PET-OMat-S (machine-learned potential) predicts that PbSi₂GeSn₂ [#156] has a conventional cell volume (Z = 1) of 178.4 Å³.
PET-OMat-S (machine-learned potential) predicts that Ni₃CoFe₂ [#10] has a conventional cell volume of 66.53 Å³ and a number of formula units Z of 1.
r²SCAN gives CdZrO₃ (cadmium zirconate) [#62] a conventional cell volume (20 atoms) of 254.0 Å³.
RPBE gives WV₂Ge₆ [#21] a conventional cell volume (Z = 2) of 281.3 Å³.